Calculated properties

Formula, Symmetry, Method, Volume [A^3/atom]
lanthanum iridium germanide La2IrGe3, No. 191, r²SCAN, 23.0
intermetallic CaCu3Zn2, No. 191, r²SCAN, 15.6
ordered ZnS0.6Se0.4, No. 8, r²SCAN, 20.8
magnesium tin bromide MgSnBr6, No. 149, PBEsol, 27.5